Calculated properties

| crystal | space group | system | method | remark | result | measured |
|---|---|---|---|---|---|---|
| Ga4Rh5Ni | P4/mmm, #123 | - | r2SCAN | - | ρλ figure of merit along the worst transport axis 30.9 ×10⁻¹⁶ Ω m²; current spin polarization 39 % | - |
| YPt2 on a GaN (10-10) substrate | - | - | r2SCAN | - | interfacial energy per unit area (γ_int) 0.76 J/m^2 | - |
| Li3Te2 | P-3m1, #164 | - | LDA | - | lowest zone-centre optic mode frequency (negative when imaginary) 12.64 cm^-1 | - |
| AlPSe3 | R3, #146 | two-dimensional crystal, layer count 4 | r2SCAN+D3(BJ) | - | average nearest-neighbor distance 2.365 Å; thickness t measured between outermost atomic centres 22.29 Å; avg. interlayer spacing 6.375 Å | - |
| GaPoBr | P2_1/c, #14 | polonium self-interstitial, in the growth regime where the defect forms most readily | r2SCAN+rVV10 with HSE06 band edges | further charges may be stable | formation energy in the +2 charge state with the Fermi level at the valence band maximum 0.39 eV; formation energy in the +1 charge state with the Fermi level at the valence band maximum 1.28 eV; formation energy in the 0 charge state with the Fermi level at the valence band maximum 2.01 eV; formation energy in the -1 charge state with the Fermi level at the valence band maximum 3.81 eV | - |
| Hf2GeAs | R-3m, #166 | - | r2SCAN | - | Hf 5d partial density of states at the Fermi level per eV per Hf atom 0.58; Ge 4s partial density of states at the Fermi level per eV per Ge atom 0.010; Ge 4p partial density of states at the Fermi level per eV per Ge atom 0.13; As 4s partial density of states at the Fermi level per eV per As atom 0.008; As 4p partial density of states at the Fermi level per eV per As atom 0.13 | - |
| Ca2SrTe3 | Immm, #71 | hole-type charge carriers | r2SCAN with spin–orbit coupling | - | thermopower S with 1e+18 carriers/cm³ at 900 K 603 uV/K; thermopower S with 1e+19 carriers/cm³ at 900 K 405 uV/K; thermopower S with 1e+20 carriers/cm³ at 900 K 216 uV/K; thermopower S with 1e+21 carriers/cm³ at 900 K 76 uV/K | - |
| gamma-yttrium disilicate | - | - | r2SCAN | - | phonon free energy at 50 K 84 meV atom⁻¹; phonon free energy at 100 K 83 meV atom⁻¹; phonon free energy at 200 K 75 meV atom⁻¹; phonon free energy at 298 K 61 meV atom⁻¹; phonon free energy at 600 K -14 meV atom⁻¹; phonon free energy at 1000 K -167 meV atom⁻¹ | - |
| In2Mg9Ba | I4_1/amd, #141 | - | r2SCAN | - | abs(C_Q) for In 94.8 MHz; highest NQR transition frequency for In 15.5 MHz | - |
| Al11MnY | C2/m, #12 | - | r2SCAN | - | single-crystal elastic constant C44 49.5 GPa; single-crystal elastic constant C55 48.5 GPa; single-crystal elastic constant C66 46.5 GPa; single-crystal elastic constant C15 2.8 GPa; single-crystal elastic constant C25 -2.8 GPa; single-crystal elastic constant C35 2.0 GPa | - |
| nitinol austenite | - | - | PBEsol | - | formation energy from the elements -0.36 eV/atom | formation enthalpy -15.9 kcal/mol, or -0.345 eV/atom (CsCl type, 298 K) |
| AlNiPtLa | R3m, #160 | iron incorporated on the aluminum sublattice, 1 out of 8 | r2SCAN | doubtful | total magnetic moment per cell 2.852 μ_B | - |
| BiY3O7 | P-1, #2 | - | r2SCAN | without LO-TO splitting | highest Γ-point phonon frequency 686 cm^-1 | - |
| SnCa2SrS4 | P2/m, #10 | - | r2SCAN+rVV10 | - | E_above_hull 55 meV atom⁻¹; cohesive energy E_c 4.71 eV/atom; crystallographic density D_x 3.52 g/cm3; spin-orbit-corrected formation energy per atom -1.940 eV/atom | - |
| Zr4InS8 | F-43m, #216 | - | r2SCAN | - | magnetic moment per atom 0.00 μB/atom | - |
| B2 BePd | - | neutral missing palladium atom | LDA | - | net moment change per monovacancy (ΔM_vac) 0.00 μ_B | - |
| Ta2Ca3O8 | C2/c, #15 | - | r2SCAN shifted to the HSE06 gap | - | long-wavelength index of refraction 1.89; ε_∞ 3.57; refractive index at 589 nm 1.92; zero-frequency electronic birefringence Δn(0) 0.051; birefringence value (Δn) at λ = 589 nm 0.056; Abbe coefficient 41 | - |
| Zr5C4O | Immm | - | r2SCAN | - | single-crystal elastic constant C11 450 GPa; single-crystal elastic constant C12 102 GPa; single-crystal elastic constant C13 122 GPa; single-crystal elastic constant C22 482 GPa; single-crystal elastic constant C23 109 GPa; single-crystal elastic constant C33 424 GPa | - |
| Hg5SeTe4 | Cm | (010) surface, 9.1 Å film | HSE06 | doubtful: the cells may differ in a second way, such as a distortion that only some of them made, so their differences needn't come from the stated change | calculated minimum direct energy gap 1.306 eV | - |
| CaAgZnSi2 | I-4m2 | - | PBEsol | without LO-TO splitting | highest Γ-point phonon frequency 456 cm^-1 | - |
| CaGe4O9 | C2, #5 | - | r2SCAN | - | highest lattice vibrational frequency 939 cm^-1; highest zone-center longitudinal optical phonon frequency 937 cm^-1; average phonon frequency 414 cm^-1; Debye characteristic temperature from the first moment of the phonon spectrum 794 K; max. phononic bandgap width 82 cm^-1; zero-point energy (ZPE) 77.0 meV atom⁻¹ | - |
| La5Si3O13 | P6_3/m, #176 | - | r2SCAN | - | modulus of rigidity 48.0 GPa; Young modulus 128 GPa; Poisson's ratio ν 0.33; crystallographic density D_x 5.47 g/cm3; B 126 GPa; universal elastic anisotropy index 0.18 | - |
| Tb2Se3 (terbium(III) selenide) | Pnma, #62 | - | r2SCAN | - | ε_s 18.2 | - |
| LaZrSb | P4/nmm | - | r2SCAN+rVV10 | - | CIE 1976 lightness 70; redness (a*) 2; CIELAB b* -1; CIE 1976 a,b chroma 3 | - |
| Rb4OCl | C2/c, #15 | - | r2SCAN+rVV10 | - | oxygen electric field gradient (V_zz) -0.58 ×10²¹ V/m²; quadrupole asymmetry parameter for oxygen 0.05; abs(C_Q) for O 0.360 MHz; highest NQR transition frequency for O 0.108 MHz; chlorine electric field gradient (V_zz) -0.74 ×10²¹ V/m²; quadrupole asymmetry parameter for chlorine 0.28 | - |
| SrK2P2O6 | C2/m, #12 | - | r2SCAN | - | E_above_hull 21 meV atom⁻¹; cohesive energy E_c 5.12 eV/atom; crystallographic density D_x 3.08 g/cm3 | - |
| amorphous zirconium barium oxynitride (Zr0.85Ba0.15O1.345N0.336) | - | - | r2SCAN+rVV10 | a learned potential made the glass; this method failed its lab check; its conductivities tend to be low | thermal conductivity at room temperature from Allen-Feldman theory 0.856 W/(m·K); thermal diffusivity α at room temperature 0.370 mm²/s | - |
| amorphous Sb0.5Se0.39As0.11 | - | - | r2SCAN+rVV10 | a learned potential made the glass | average As Born effective charge Z* -0.70 e; average Sb Born effective charge Z* 2.07 e; average Se Born effective charge Z* -2.46 e | - |
| GaAu3Sr3 | C2/m, #12 | - | r2SCAN | - | Au–Ga nearest-neighbor distance 2.58 Å; Au–Au nearest-neighbor distance 2.91 Å; Sr–Au nearest-neighbor distance 3.26 Å | - |
| M-niobium pentoxide | I4/mmm, #139 | hole-type charge carriers | r2SCAN with spin–orbit coupling | The holes are so heavy that they may hop rather than move in bands, which the calculation assumes | thermopower S with 1e+18 carriers/cm³ at room temperature 753 uV/K; thermopower S with 1e+19 carriers/cm³ at room temperature 555 uV/K; thermopower S with 1e+20 carriers/cm³ at room temperature 358 uV/K; thermopower S with 1e+21 carriers/cm³ at room temperature 168 uV/K | - |
| PtTi | P213 | - | EAM (force field) | - | C11 78.43 GPa; C12 180.9 GPa; C44 8.80 GPa | - |
| Ti4AuGeN2 | P-6m2 | - | r2SCAN | - | incompressibility 187 GPa | - |